{"compound": "SrNi2(AsO4)2", "space_group": "R-3", "method": "r²SCAN+U", "total spin moment [μB per formula unit]": 0.00}
{"compound": "Ca2Hg5In", "space_group": "Pmmn, no. 59", "method": "r²SCAN+rVV10", "magnetic moment [μB/formula unit]": 0.00}